Simulation summary

ordered LiCl0.75Br0.25 (C2/m, No. 12)
functional: PET-OMat-S (machine-learned potential)
conventional cell volume (16 atoms): 288.1 Å³
volume per atom: 18.01 Å³

Y36Mo5SeO72 (P-1, No. 2)
functional: DFT (r2SCAN)
volume of the conventional unit cell (Z = 1): 1530 Å³

MnCl3 (R3)
functional: r2SCAN+rVV10
conventional cell volume (hexagonal axes, 24 atoms): 547.0 Å³

SrCaMgP2 (Cmc2_1, No. 36)
functional: PET-OMAD-S (machine-learned potential)
conventional cell volume: 483.9 Å³
number of atoms in the cell: 20
volume per atom: 24.20 Å³